Computed values

Within r2SCAN+rVV10, K3SmHo2Te6 (C2/m) is found to have an electron effective mass m_n* (density of states) of 1.3 mₑ, a CB effective density of states at 300 K of 3.9e+19 cm⁻³, an energy of the next conduction band above the lowest one of 0.24 eV, an effective mass (holes) of 0.52 mₑ, a DOS effective mass m*_DOS (holes) of 1.0 mₑ and an effective density of states at the valence band edge at 300 K of 2.5e+19 cm⁻³. Ag₂InGa₂ (C2/m) was studied in r²SCAN, where its formation enthalpy equals 0.06 eV atom⁻¹.